[HSE] rhombohedral LaAlO3 [No. 167], V_Al-Mg_Al (remark: the host may rearrange around v_Al(-1); a level of Mg_Al–v_Al may be missing): binding energy of the complex (energy cost of separating the pair) for Mg_Al (q = -1) + V_Al (q = -1) -> (Mg_Al-V_Al) (q = -2) = 0.34 eV
[r²SCAN] Sc5Pd4Cu [No. 123]: reflectance (λ = 450 nm) = 22 %, reflectance (λ = 550 nm) = 38 %, reflectance (λ = 633 nm) = 57 %, reflectance (λ = 650 nm) = 61 %